Computed values

| Formula | Symmetry | Functional | Result |
|---|---|---|---|
| Sc3IrZn2 | Cmmm, orthorhombic | r2SCAN meta-GGA | states at the Fermi level 0.59 per eV per atom |
| Ag3SnF8 | C222 | r2SCAN meta-GGA | magnetisation 0.054 T; spin polarisation at Fermi level -95 % |